Computed values

PBE gives Co2Cu (P2/m) (remark: another spin order may be lower) a magnetic moment of 3.30 μB per formula unit.
vdW-DF3-opt2 predicts that KSbCl4 (P2/c, No. 13) has a total spin moment of 0.00 μB/formula unit.
r2SCAN gives Lu3Ag4Sn4 (Immm, No. 71) a magnetic moment per formula unit of 0.00 μB.
revPBE+D3 gives CeNi2Al3 (P6/mmm, No. 191) a magnetic moment per formula unit of 0.00 μB.